Computed values

- LiBa2Cu3Sb4 (P-4m2): DFT-r2SCAN spectral reflectance R(λ) at 450 nm 40 %, spectral reflectance R(λ) at 550 nm 32 %, spectral reflectance R(λ) at 633 nm 31 %, spectral reflectance R(λ) at 650 nm 32 %
- CuP4Si3 (Fmm2, No. 42): DFT-r2SCAN spectral reflectance R(λ) at 450 nm 38 %, spectral reflectance R(λ) at 550 nm 34 %, spectral reflectance R(λ) at 633 nm 29 %, spectral reflectance R(λ) at 650 nm 27 %
- AmO6OsRa2 (Fm-3m, No. 225): DFT-r2SCAN spectral reflectance R(λ) at 450 nm 13 %, spectral reflectance R(λ) at 550 nm 14 %, spectral reflectance R(λ) at 633 nm 12 %, spectral reflectance R(λ) at 650 nm 13 %
- In3Pd3Sr (P6_3/m, No. 176): DFT-r2SCAN spectral reflectance R(λ) at 450 nm 54 %, spectral reflectance R(λ) at 550 nm 67 %, spectral reflectance R(λ) at 633 nm 70 %, spectral reflectance R(λ) at 650 nm 70 %
- Ni7P3 (R-3, No. 148): DFT-r2SCAN spectral reflectance R(λ) at 450 nm 43 %, spectral reflectance R(λ) at 550 nm 48 %, spectral reflectance R(λ) at 633 nm 55 %, spectral reflectance R(λ) at 650 nm 56 %
- SrPd4Pt (Cmmm): DFT-r2SCAN spectral reflectance R(λ) at 450 nm 59 %, spectral reflectance R(λ) at 550 nm 61 %, spectral reflectance R(λ) at 633 nm 63 %, spectral reflectance R(λ) at 650 nm 63 %
- Pd8Sb2Sc (C2/m, No. 12): DFT-r2SCAN spectral reflectance R(λ) at 450 nm 52 %, spectral reflectance R(λ) at 550 nm 53 %, spectral reflectance R(λ) at 633 nm 54 %, spectral reflectance R(λ) at 650 nm 55 %
- Al2Cu3Hf2Pd (P-4m2, No. 115): DFT-r2SCAN spectral reflectance R(λ) at 450 nm 37 %, spectral reflectance R(λ) at 550 nm 45 %, spectral reflectance R(λ) at 633 nm 53 %, spectral reflectance R(λ) at 650 nm 53 %
- CuHf3Mn2 (P4/mmm, No. 123): DFT-r2SCAN spectral reflectance R(λ) at 450 nm 40 %, spectral reflectance R(λ) at 550 nm 44 %, spectral reflectance R(λ) at 633 nm 45 %, spectral reflectance R(λ) at 650 nm 47 %
- Ag2Au6Ge (Cmmm, No. 65): DFT-r2SCAN spectral reflectance R(λ) at 450 nm 58 %, spectral reflectance R(λ) at 550 nm 77 %, spectral reflectance R(λ) at 633 nm 83 %, spectral reflectance R(λ) at 650 nm 84 %
- AgGaY (Imm2, No. 44): DFT-r2SCAN spectral reflectance R(λ) at 450 nm 42 %, spectral reflectance R(λ) at 550 nm 51 %, spectral reflectance R(λ) at 633 nm 56 %, spectral reflectance R(λ) at 650 nm 57 %
- BaRhSb2 (Cmcm): r2SCAN+rVV10 spectral reflectance R(λ) at 450 nm 40 %, spectral reflectance R(λ) at 550 nm 44 %, spectral reflectance R(λ) at 633 nm 46 %, spectral reflectance R(λ) at 650 nm 47 %
- GaMgNiPt (I-4m2, No. 119): DFT-r2SCAN spectral reflectance R(λ) at 450 nm 50 %, spectral reflectance R(λ) at 550 nm 51 %, spectral reflectance R(λ) at 633 nm 59 %, spectral reflectance R(λ) at 650 nm 60 %
- Al9Ni3Y (R32, No. 155): DFT-r2SCAN spectral reflectance R(λ) at 450 nm 56 %, spectral reflectance R(λ) at 550 nm 52 %, spectral reflectance R(λ) at 633 nm 49 %, spectral reflectance R(λ) at 650 nm 49 %
- double hexagonal close-packed Ce (P6_3/mmc, No. 194): DFT-r2SCAN spectral reflectance R(λ) at 450 nm 72 %, spectral reflectance R(λ) at 550 nm 74 %, spectral reflectance R(λ) at 633 nm 70 %, spectral reflectance R(λ) at 650 nm 69 %
- Al2Au3La (Cmmm, No. 65): DFT-r2SCAN spectral reflectance R(λ) at 450 nm 48 %, spectral reflectance R(λ) at 550 nm 58 %, spectral reflectance R(λ) at 633 nm 52 %, spectral reflectance R(λ) at 650 nm 53 %
- Au6GaY (C2/m, No. 12): DFT-r2SCAN spectral reflectance R(λ) at 450 nm 57 %, spectral reflectance R(λ) at 550 nm 65 %, spectral reflectance R(λ) at 633 nm 70 %, spectral reflectance R(λ) at 650 nm 70 %
- Ba3Nb4O12 (Im-3m): DFT-r2SCAN spectral reflectance R(λ) at 450 nm 9 %, spectral reflectance R(λ) at 550 nm 4 %, spectral reflectance R(λ) at 633 nm 0.0 %, spectral reflectance R(λ) at 650 nm 1 %
- Pd2Pt2Ru (R-3m, No. 166): DFT-r2SCAN spectral reflectance R(λ) at 450 nm 72 %, spectral reflectance R(λ) at 550 nm 75 %, spectral reflectance R(λ) at 633 nm 79 %, spectral reflectance R(λ) at 650 nm 79 %
- In2Pd8Sn (Immm, No. 71): DFT-r2SCAN spectral reflectance R(λ) at 450 nm 57 %, spectral reflectance R(λ) at 550 nm 61 %, spectral reflectance R(λ) at 633 nm 61 %, spectral reflectance R(λ) at 650 nm 61 %
- LaCoSiN (P4/nmm): DFT-r2SCAN spectral reflectance R(λ) at 450 nm 36 %, spectral reflectance R(λ) at 550 nm 34 %, spectral reflectance R(λ) at 633 nm 34 %, spectral reflectance R(λ) at 650 nm 34 %
- B2CoFeHf (I-4m2, No. 119): DFT-r2SCAN spectral reflectance R(λ) at 450 nm 52 %, spectral reflectance R(λ) at 550 nm 53 %, spectral reflectance R(λ) at 633 nm 56 %, spectral reflectance R(λ) at 650 nm 56 %
- CuIr3Y2 (R-3m, No. 166): DFT-r2SCAN spectral reflectance R(λ) at 450 nm 60 %, spectral reflectance R(λ) at 550 nm 54 %, spectral reflectance R(λ) at 633 nm 56 %, spectral reflectance R(λ) at 650 nm 57 %
- Fe3Zn (Cmmm, No. 65): DFT-r2SCAN spectral reflectance R(λ) at 450 nm 52 %, spectral reflectance R(λ) at 550 nm 59 %, spectral reflectance R(λ) at 633 nm 61 %, spectral reflectance R(λ) at 650 nm 61 %
- CuGa5Zr (P4/mmm, No. 123): DFT-r2SCAN spectral reflectance R(λ) at 450 nm 61 %, spectral reflectance R(λ) at 550 nm 63 %, spectral reflectance R(λ) at 633 nm 65 %, spectral reflectance R(λ) at 650 nm 66 %
- Sn3Sr2Zn6 (P-62m, No. 189): DFT-r2SCAN spectral reflectance R(λ) at 450 nm 60 %, spectral reflectance R(λ) at 550 nm 57 %, spectral reflectance R(λ) at 633 nm 50 %, spectral reflectance R(λ) at 650 nm 49 %
- Ge3PdY2 (Fmmm, No. 69): DFT-r2SCAN spectral reflectance R(λ) at 450 nm 48 %, spectral reflectance R(λ) at 550 nm 51 %, spectral reflectance R(λ) at 633 nm 50 %, spectral reflectance R(λ) at 650 nm 50 %
- Ga5Y2 (C2/m, No. 12): DFT-r2SCAN spectral reflectance R(λ) at 450 nm 55 %, spectral reflectance R(λ) at 550 nm 52 %, spectral reflectance R(λ) at 633 nm 52 %, spectral reflectance R(λ) at 650 nm 53 %
- BaNi2Rh (Pmmn, No. 59): DFT-r2SCAN spectral reflectance R(λ) at 450 nm 51 %, spectral reflectance R(λ) at 550 nm 54 %, spectral reflectance R(λ) at 633 nm 56 %, spectral reflectance R(λ) at 650 nm 57 %
- As3CuLa2Pt4 (P-4m2, No. 115): DFT-r2SCAN spectral reflectance R(λ) at 450 nm 46 %, spectral reflectance R(λ) at 550 nm 45 %, spectral reflectance R(λ) at 633 nm 47 %, spectral reflectance R(λ) at 650 nm 47 %
- As4La2Rh3Ru (P-4m2, No. 115): DFT-r2SCAN spectral reflectance R(λ) at 450 nm 42 %, spectral reflectance R(λ) at 550 nm 47 %, spectral reflectance R(λ) at 633 nm 50 %, spectral reflectance R(λ) at 650 nm 49 %
- Al3La2SnZn4 (P-4m2, No. 115): DFT-r2SCAN spectral reflectance R(λ) at 450 nm 59 %, spectral reflectance R(λ) at 550 nm 58 %, spectral reflectance R(λ) at 633 nm 61 %, spectral reflectance R(λ) at 650 nm 60 %